DFT results

HfNBr (hafnium nitride bromide) (space group Pmmn, orthorhombic); r2SCAN+D4; effective hole mass mh* along the direction of smallest mass 0.36 m₀; splitting between the top two valence bands at the VBM 0.65 eV; average in-plane hole effective mass 0.43 m₀
beta-zirconium nitride iodide; r2SCAN+D4; effective hole mass mh* along the direction of smallest mass 0.53 m₀; hole effective mass in the heaviest direction 3.85 m₀; splitting between the top two valence bands at the VBM 0.00 eV; average in-plane hole effective mass 0.53 m₀
KLuZnSe3 (space group Cmcm, orthorhombic); a calculation of effective masses (r2SCAN on HSE06's structure, without spin-orbit coupling); effective hole mass mh* along the direction of smallest mass 0.27 m₀; hole effective mass in the heaviest direction 4.61 m₀; splitting between the top two valence bands at the VBM 0.12 eV; closest approach in energy of the next band to the lowest conduction band in the vicinity of the CBM 0.39 eV; smallest energy separation to the next band among states near the valence band maximum 0.01 eV; mean m* of the heavier charge carrier (r²SCAN) 0.66 m₀
chalcopyrite zinc silicon phosphide (space group I-42d, tetragonal); a calculation of effective masses (r2SCAN on HSE06's structure, without spin-orbit coupling); effective hole mass mh* along the direction of smallest mass 0.41 m₀; hole effective mass in the heaviest direction 0.50 m₀; splitting between the top two valence bands at the VBM 0.15 eV; closest approach in energy of the next band to the lowest conduction band in the vicinity of the CBM 0.40 eV; smallest energy separation to the next band among states near the valence band maximum 0.08 eV; mean m* of the heavier charge carrier (r²SCAN) 0.47 m₀; vs experiment: hole mass 0.4 m_e (300 K, Hall effect)
YGeSbO6 (space group P312, trigonal); a calculation of effective masses (r2SCAN on HSE06's structure, without spin-orbit coupling); effective hole mass mh* along the direction of smallest mass 2.79 m₀; hole effective mass in the heaviest direction 6.87 m₀; splitting between the top two valence bands at the VBM 0.23 eV; closest approach in energy of the next band to the lowest conduction band in the vicinity of the CBM 2.50 eV; smallest energy separation to the next band among states near the valence band maximum 0.00 eV
WMo2Se2S4 (space group P3m1, trigonal); r2SCAN+D4; effective hole mass mh* along the direction of smallest mass 0.57 m₀; hole effective mass in the heaviest direction 4.42 m₀; splitting between the top two valence bands at the VBM 0.93 eV; average in-plane hole effective mass 0.57 m₀
LiLuS2 (space group R-3m, rhombohedral); a calculation of effective masses (r2SCAN on HSE06's structure, without spin-orbit coupling); effective hole mass mh* along the direction of smallest mass 0.42 m₀; hole effective mass in the heaviest direction 2.18 m₀; splitting between the top two valence bands at the VBM 0.15 eV; minimum vertical separation between the two lowest conduction bands near the CBM (r2SCAN) 2.84 eV; smallest energy separation to the next band among states near the valence band maximum 0.02 eV
Cd2P3I (space group C2/c, monoclinic); a calculation of effective masses (r2SCAN on HSE06's structure, without spin-orbit coupling); effective hole mass mh* along the direction of smallest mass 0.44 m₀; hole effective mass in the heaviest direction 1.24 m₀; splitting between the top two valence bands at the VBM 0.73 eV; closest approach in energy of the next band to the lowest conduction band in the vicinity of the CBM 0.72 eV; smallest energy separation to the next band among states near the valence band maximum 0.48 eV; mean m* of the heavier charge carrier (r²SCAN) 0.70 m₀
CaSnSe2 (space group R-3m, rhombohedral); a calculation of effective masses (r2SCAN on HSE06's structure, without spin-orbit coupling); effective hole mass mh* along the direction of smallest mass 0.27 m₀; hole effective mass in the heaviest direction 0.35 m₀; splitting between the top two valence bands at the VBM 1.60 eV; closest approach in energy of the next band to the lowest conduction band in the vicinity of the CBM 0.93 eV; smallest energy separation to the next band among states near the valence band maximum 1.49 eV; mean m* of the heavier charge carrier (r²SCAN) 0.32 m₀
hexagonal yttrium oxysulfide (space group P-3m1, trigonal); a calculation of effective masses (r2SCAN on HSE06's structure, without spin-orbit coupling); effective hole mass mh* along the direction of smallest mass 0.79 m₀; hole effective mass in the heaviest direction 6.37 m₀; splitting between the top two valence bands at the VBM 0.00 eV; minimum vertical separation between the two lowest conduction bands near the CBM (r2SCAN) 2.06 eV; smallest energy separation to the next band among states near the valence band maximum 0.00 eV
BiGeO2(AsO4) (space group P1, triclinic); a calculation of effective masses (r2SCAN on HSE06's structure, without spin-orbit coupling); effective hole mass mh* along the direction of smallest mass 1.64 m₀; hole effective mass in the heaviest direction 6.40 m₀; splitting between the top two valence bands at the VBM 0.39 eV; closest approach in energy of the next band to the lowest conduction band in the vicinity of the CBM 0.79 eV; smallest energy separation to the next band among states near the valence band maximum 0.27 eV
LiMgAlO3 (space group C2/m); a calculation of effective masses (r2SCAN on HSE06's structure, without spin-orbit coupling); effective hole mass mh* along the direction of smallest mass 1.37 m₀; hole effective mass in the heaviest direction 3.70 m₀; splitting between the top two valence bands at the VBM 0.14 eV; closest approach in energy of the next band to the lowest conduction band in the vicinity of the CBM 2.30 eV; smallest energy separation to the next band among states near the valence band maximum 0.00 eV
LiCdO (space group R-3m); a calculation of effective masses (r2SCAN on HSE06's structure, without spin-orbit coupling); effective hole mass mh* along the direction of smallest mass 0.31 m₀; hole effective mass in the heaviest direction 41.29 m₀; splitting between the top two valence bands at the VBM 1.43 eV; closest approach in energy of the next band to the lowest conduction band in the vicinity of the CBM 2.27 eV; smallest energy separation to the next band among states near the valence band maximum 1.24 eV; abs(Ec↑ − Ec↓) 0.00 eV
ZnZrS2Cl2 (space group P-3m1); r2SCAN+D4; effective hole mass mh* along the direction of smallest mass 0.34 m₀; splitting between the top two valence bands at the VBM 0.00 eV; average in-plane hole effective mass 0.34 m₀
LuInS2 (space group R-3m); r2SCAN; effective hole mass mh* along the direction of smallest mass 0.16 m₀; hole effective mass in the heaviest direction 0.62 m₀; splitting between the top two valence bands at the VBM 1.52 eV; closest approach in energy of the next band to the lowest conduction band in the vicinity of the CBM 0.44 eV; r2SCAN minimum direct VB1–VB2 splitting near the VBM 1.42 eV